Crystal, Space group, Theory, Result
SrCdAlF7, Pnma, r²SCAN, cell volume (Z = 4) 497.6 Å³
Mg2PN3, Cmce, r²SCAN, cell volume 483.3 Å³; number of formula units Z 8
monoclinic NiPdPt2Si4, Pm, PBE, cell volume (8 atoms) 116.3 Å³
trigonal MnLiKCl6, P312, HSE06, cell volume (9 atoms) 242.0 Å³
rhombohedral USrN2, R-3m, r²SCAN, "cell volume (hexagonal axes, Z = 3) 199.2 Å³"
Heusler InZrPd2, -, r2SCAN+rVV10, cell volume 281.6 Å³; number of formula units Z 4; volume per atom 17.60 Å³
SnS2, Pbcn, PBE, cell volume 278.1 Å³; number of atoms in the cell 12; volume per atom 23.17 Å³
orthorhombic Ni3Na2Se4, Fmmm, r2SCAN+rVV10, cell volume 711.1 Å³; number of formula units Z 4
tetragonal U2YN2S3, I4/mmm, r²SCAN, cell volume (Z = 2) 306.6 Å³
monoclinic Pd4Hf8As3P, Cm, r²SCAN, cell volume 587.1 Å³; number of formula units Z 2; volume per atom 18.35 Å³
hexagonal V3TiS8, P63mc, r²SCAN, cell volume 440.9 Å³; number of atoms in the cell 24; volume per atom 18.37 Å³
Pd4PbGeAs2, Imm2, r2SCAN+rVV10, cell volume (Z = 2) 287.0 Å³